DFT results

## LuCuNiO4 [C2/c]
PBE+U results
magnetic moment: 0.00 μB per formula unit

## Na4SnO3 [Cc]
r2SCAN+rVV10 results
magnetic moment: 0.00 μB per formula unit

## ScCuZnP2 [P-3m1]
r²SCAN results
magnetic moment: 0.00 μB per formula unit

## CuCrZrSe4 [Imma]
r²SCAN results
magnetic moment: 0.00 μB per formula unit

## Sc2CoGeSi [C2/m]
r²SCAN results
magnetic moment: 0.00 μB per formula unit

## C3H8CuN2O4 [P21/c]
r2SCAN+rVV10 results
magnetic moment: 0.00 μB per formula unit

## ZrMoO4 [I41/amd]
r2SCAN+U+rVV10 results
magnetic moment: 2.00 μB per formula unit

## Ba2LaRuS2O4 [I4/mmm]
r2SCAN+D3(BJ)-ATM results
remark: not the ground state
magnetic moment: 3.00 μB per formula unit

## (H3O)MgF3·6H2O [Pc]
r2SCAN+D3 results
magnetic moment: 0.00 μB per formula unit

## Cs2NiCl6 [Fm-3m]
GGA-PBE results
magnetic moment: 0.00 μB per formula unit

## SrGePN3 [C2]
r²SCAN results
magnetic moment: 0.00 μB per formula unit

## W4Cr5 [I4/mmm]
LDA results
magnetic moment: 0.00 μB per formula unit

## TiNb2C2 [C2/c]
r²SCAN results
magnetic moment: 0.00 μB per formula unit

## KRb3NiHgO4 [Amm2]
PBE+U results
remark: another spin order may be lower
magnetic moment: 2.0 μB per formula unit

## CdO [Fm-3m]
r²SCAN results
magnetic moment: 0.00 μB per formula unit

## Nb2VN3 [P-62m]
r²SCAN results
magnetic moment: 0.00 μB per formula unit